Calculated properties

Q: What does AM05 give for In2Cu2NiPdZr2 [P-4m2]?
A: The unit cell volume is 128.9 Å³ and the number of formula units Z is 1.

Q: What does DFT-PBEsol give for RhAgW2 [Pmm2]?
A: The unit cell volume is 60.24 Å³ and the number of formula units Z is 1.

Q: What does DFT (LDA) give for AlSCl [P3m1]?
A: The unit cell volume is 66.23 Å³ and the number of atoms in the cell is 3.

Task: estimate the DFT-PBE result for AgRuWTi [P4mm].
Answer: unit cell volume (Z = 1) 64.97 Å³

Task: estimate the mBEEF result for Ba2CaRuS6 [I4/m].
Answer: unit cell volume (Z = 2) 487.9 Å³ and volume per atom 24.40 Å³

Task: estimate the SevenNet-l3i5 (machine-learned potential) result for Fe4Pd [C2/m].
Answer: unit cell volume (Z = 2) 126.4 Å³

Task: estimate the DFT-r2SCAN result for Ba2MgCd3Ge4 [C222].
Answer: unit cell volume (20 atoms) 498.6 Å³ and volume per atom 24.93 Å³

Task: estimate the r2SCAN+rVV10 result for BiAl2P [I-42d].
Answer: unit cell volume 405.9 Å³, number of atoms in the cell 16 and volume per atom 25.37 Å³

Q: What does vdW-DF-cx give for V2FeO4 [Fd-3m]?
A: The unit cell volume is 576.8 Å³, the number of formula units Z is 8 and the volume per atom is 10.30 Å³.

Q: What does DFT-r2SCAN give for Ti5As6 [P-31c]?
A: The unit cell volume (22 atoms) is 413.4 Å³.

Task: estimate the DFT-r2SCAN result for CdRbB3O6 [C2/c].
Answer: unit cell volume (88 atoms) 1199 Å³

Q: What does DFT-HSE06 give for Al2Ni3PdHf2 [P-4m2]?
A: The unit cell volume (Z = 1) is 116.3 Å³.

Q: What does AM05 give for AuSrSb [P-6m2]?
A: The unit cell volume (Z = 1) is 83.91 Å³.

Task: estimate the DFT-r2SCAN result for Au5Ti3 [P4/mmm].
Answer: unit cell volume (Z = 1) 136.0 Å³

Q: What does BEEF-vdW give for RuNbHfN3 [P312]?
A: The unit cell volume (12 atoms) is 132.2 Å³.

Q: What does DFT-r2SCAN give for NbZr2HfSe8 [I4/mmm]?
A: The unit cell volume is 553.2 Å³, the number of atoms in the cell is 24 and the volume per atom is 23.05 Å³.

Task: estimate the DFT-HSE06 result for Cd4SSeTe2 [P-42m].
Answer: unit cell volume 248.7 Å³ and number of formula units Z 1

Q: What does DFT-r2SCAN give for NaKAs3 [Fddd]?
A: The unit cell volume (Z = 16) is 2230 Å³.

Q: What does DFT-r2SCAN give for CaCdZnP2 [P21/m]?
A: The unit cell volume (10 atoms) is 207.2 Å³.

Q: What does PET-OMat-S (machine-learned potential) give for Pb3CGe2 [P3m1]?
A: The unit cell volume is 172.0 Å³ and the number of atoms in the cell is 6.

Q: What does optB86b-vdW give for LiAg [I41/amd]?
A: The unit cell volume (8 atoms) is 127.3 Å³.

Task: estimate the r2SCAN+rVV10 result for WSSe [P-3m1].
Answer: unit cell volume 116.0 Å³ and number of formula units Z 2

Q: What does DFT-PBEsol give for SiSbAsO7 [P63]?
A: The unit cell volume (Z = 2) is 281.9 Å³.

Q: What does DFT-HSE06 give for SnS2 [Pnnm]?
A: The unit cell volume (Z = 2) is 159.4 Å³.

Q: What does DFT-r2SCAN give for ZrHf5N6 [P3m1]?
A: The unit cell volume is 140.3 Å³ and the number of formula units Z is 1.

Task: estimate the DFT-HSE06 result for OsFeO4 [I41md].
Answer: unit cell volume (Z = 4) 253.9 Å³

Task: estimate the DFT-r2SCAN result for SnTiO4 [P312].
Answer: unit cell volume 295.0 Å³ and number of formula units Z 2

Task: estimate the SOGGA11 result for Sn2Ge3 [Imm2].
Answer: unit cell volume (20 atoms) 549.9 Å³

Task: estimate the DFT-r2SCAN result for Ti2CuSn [P4/nmm].
Answer: unit cell volume (Z = 2) 132.0 Å³ and volume per atom 16.50 Å³

Q: What does DFT-r2SCAN give for Al2Pt2LaCd [P-3m1]?
A: The unit cell volume (Z = 1) is 119.9 Å³.

Q: What does RPBE give for Ti [Im-3m]?
A: The unit cell volume is 35.45 Å³ and the number of atoms in the cell is 2.

Task: estimate the DFT-PBEsol result for BaAgGa3 [I4mm].
Answer: unit cell volume (10 atoms) 222.4 Å³